crystal	symmetry	theory	remark	result
chalcopyrite MgSiP$_2$	-	GAM	-	cell volume V (16 atoms) 330.6 Å³; volume per atom 20.66 Å³
GaAl$_3$N$_4$	P3m1, #156	LAK	-	cell volume V 86.38 Å³; number of formula units Z 1; volume per atom 10.80 Å³
Ge$_2$SeTe	R3m, #160	rev-vdW-DF2	-	cell volume V (hexagonal axes, 12 atoms) 321.1 Å³; volume per atom 26.75 Å³
W$_2$RuSe$_4$	P$\bar{1}$, #2	PET-OMAD-S (machine-learned potential)	-	cell volume V (14 atoms) 294.2 Å³; volume per atom 21.01 Å³
TaVO$_5$	P$\bar{1}$, #2	r2SCAN+D3(BJ)	-	cell volume V (14 atoms) 153.2 Å³
GaAlBi$_2$	P3m1, #156	PBE	-	cell volume V 133.6 Å³; number of formula units Z 1
NaIn(TeO3)2	Pbca	PBE	-	cell volume V 1263 Å³; number of formula units Z 8; volume per atom 15.79 Å³
ScMnGe$_2$	Immm, #71	r2SCAN	-	cell volume V (48 atoms) 813.6 Å³
Ba3SiO	Pnma	r2SCAN+rVV10	-	cell volume V 607.6 Å³; number of atoms in the cell 20
TiSnS$_4$	P$\bar{6}$m2, #187	rVV10	-	cell volume V (6 atoms) 127.9 Å³; volume per atom 21.31 Å³
ZrTiHf$_2$O$_8$	Immm, #71	LDA	-	cell volume V 281.1 Å³; number of atoms in the cell 24
HfIrNi	Cmcm	SevenNet-0 (machine-learned potential)	-	cell volume V (12 atoms) 188.8 Å³; volume per atom 15.74 Å³
tetragonal CrRuO4	I41md, no. 109	r2SCAN	-	cell volume V 243.8 Å³; number of formula units Z 4; volume per atom 10.16 Å³
TiNiCoAl	P4mm, #99	MACE-MPA-0 (machine-learned potential)	-	cell volume V 50.60 Å³; number of atoms in the cell 4
CaGa$_2$O$_4$	Pna2$_1$, #33	B3LYP	-	cell volume V (Z = 8) 757.7 Å³; volume per atom 13.53 Å³
IrCo2Si6	Immm	PW91	-	cell volume V 250.7 Å³; number of formula units Z 2; volume per atom 13.93 Å³
mullite-type YMn2O5	-	r2SCAN+U	-	cell volume V (Z = 4) 350.7 Å³
Ag$_2$HgGeF$_8$	P2, #3	r2SCAN+D4	-	cell volume V (12 atoms) 178.9 Å³
HgPbSe$_2$	P3m1, #156	PBE	-	cell volume V 144.7 Å³; number of atoms in the cell 4
ScSn2BiO6	Imm2	PBE	-	cell volume V (20 atoms) 309.2 Å³; volume per atom 15.46 Å³
Ta$_3$Sb$_5$O$_{16}$	P1, #1	r2SCAN	-	cell volume V (24 atoms) 326.6 Å³
Au$_3$CoNi$_2$O$_6$	C2/m, #12	r2SCAN+rVV10	not the ground state	cell volume V (24 atoms) 267.0 Å³
Cs2NaLaSb2	P-4m2	r2SCAN	-	cell volume V (Z = 1) 261.5 Å³
ZnRe$_2$O$_8$	P$\bar{3}$m1, #164	vdW-DF3-opt2	-	cell volume V 176.1 Å³; number of formula units Z 1
SrV$_2$PdS$_8$	P$\bar{3}$, #147	r2SCAN	-	cell volume V (12 atoms) 261.9 Å³; volume per atom 21.82 Å³
Hf$_2$ZrSnO$_8$	Pmm2, #25	MACE-MPA-0 (machine-learned potential)	-	cell volume V (12 atoms) 138.1 Å³
Fe$_3$NiAs$_4$	Pmc2$_1$, #26	r2SCAN	-	cell volume V (Z = 2) 225.6 Å³
monoclinic Na3Tb2DyTe6	C2/m, no. 12	r2SCAN+rVV10	-	cell volume V (24 atoms) 746.2 Å³; volume per atom 31.09 Å³
Zr$_5$NiSb$_9$	P4/n, #85	r2SCAN	-	cell volume V (30 atoms) 692.7 Å³
Mg$_7$Si$_2$B$_{10}$	Pmn2$_1$, #31	r2SCAN	-	cell volume V (38 atoms) 429.4 Å³
C14 HfMn$_2$	-	B3LYP	-	cell volume V 211.0 Å³; number of formula units Z 4
Ca$_3$Pd$_2$	R$\bar{3}$, #148	r2SCAN	-	cell volume V (hexagonal axes, 45 atoms) 1163 Å³